r²SCAN predicts that Ca2 Cd1 F6 in Immm has a crystal density of 4.25 g cm⁻³, a formation energy ΔE_cp relative to the most competing phases of 2 meV atom⁻¹ and a crystal binding energy relative to isolated atoms of 4.83 eV atom⁻¹. r²SCAN predicts that Li3PO2S2 in Pca21 has an atomic volume of 14 Å3/atom. r²SCAN+rVV10 predicts that O19 P8 in Pm has a net magnetization of 0.0 μB/atom. r²SCAN+rVV10 predicts that Cd1 Te2 Tl2 in R-3m has a crystal density of 8.15 g cm⁻³, a crystal binding energy relative to isolated atoms of 2.54 eV atom⁻¹ and a DOS(E_F) of 0.12 per eV per atom. r²SCAN gives Cu3 Li1 S8 in P-4 an average C_abs/V of a small sphere in water (λ = 400–700 nm) of 18.3 μm² per μm³. LDA gives O6 Sc2 Sn1 Sr1 in R32 a calculated bandgap of 1.4 eV. r²SCAN gives stannous tungstate in Cc a formation energy ΔE_cp relative to the most competing phases of 32 meV atom⁻¹. HSE predicts that ordered Ba0.5Sr0.5HfO3 in I-42m has a calculated bandgap of 5.5 eV. r²SCAN+rVV10 predicts that SnI2 in Pnma has a crystal density of 5.34 g cm⁻³, a formation energy ΔE_cp relative to the most competing phases of 6 meV atom⁻¹ and a crystal binding energy relative to isolated atoms of 2.64 eV atom⁻¹. In experiments on SnI2 (C2/m), the cohesive energy is 2.27 eV per atom (heats of formation). In experiments on SnI2 (monoclinic, C2/m), the density is 5285 kg/m³ (298 K). GGA-PBEsol gives beta-germanium(IV) nitride (-3.6% biaxial strain in the (0001) plane, other dimensions held) a static relative permittivity of 11. Experiment gives Ge3N4 (phase not stated) a static permittivity of 6.5 (film). PET-OMAD-S (machine-learned potential) gives zinc-blende CdSe in F-43m (+1% biaxial strain in the (001) plane) an energy difference ΔE with respect to the unstrained lattice of 0.684 meV atom⁻¹ and an average in-plane stress (σ_xx + σ_yy)/2 (tensile > 0) of 0.392 GPa. optB88-vdW gives Ge1 Na1 Zn1 in P4/nmm (remark: doubtful) an electronic DOS in a window of about ±0.2 eV centered on the Fermi energy of 0.292 states/eV per atom.